DFT results

Q: What does DFT-HSE06 give for trigonal SrCaLi2P2 (#164)?
A: The calculated band gap is 1.9 eV.

Q: What does DFT-HSE06 give for monoclinic HfO2 (#14)?
A: The calculated band gap is 5.7 eV.
Experiment gives it a band gap of 5.8 eV (monoclinic).